Zn3Al3O8 (R-3m, no. 166) / r²SCAN / total magnetic moment 1.00 μB per formula unit
Sc3AgN (I4/mcm) / r2SCANh / total magnetic moment 0.00 μB per formula unit
Mn2Ti3O8 (P4332, no. 212) / HSE / total magnetic moment 0.00 μB per formula unit
Ba3SrCu2Se4 (P-1) / r²SCAN / total magnetic moment 0.00 μB per formula unit
Fe2W2MoO12 (P21/c, no. 14) / r2SCAN+U (remark: the magnetic order is undecided) / total magnetic moment 0.00 μB per formula unit
SrPbFeNbO6 (F-43m, no. 216) / GGA-PBEsol (remark: not the ground state; doubtful: two programs disagree under PBEsol) / total magnetic moment 4.66 μB per formula unit
thallous dichromate (R3m, no. 160) / r²SCAN / total magnetic moment 3.95 μB per formula unit
Ba3ZnO4 (R-3c) / r²SCAN / total magnetic moment 0.00 μB per formula unit
FeCoNi (I4mm, no. 107) / GGA-PBEsol / total magnetic moment 4.75 μB per formula unit
Mg3VSe4 (Pm-3m) / r2SCAN+rVV10 / total magnetic moment 0.00 μB per formula unit
Cu2MgSiTe4 (I-42m) / r2SCAN+rVV10 / total magnetic moment 0.00 μB per formula unit
Ag3Mg6ZnAl2Te12 (I-42m, no. 121) / r²SCAN / total magnetic moment 0.00 μB per formula unit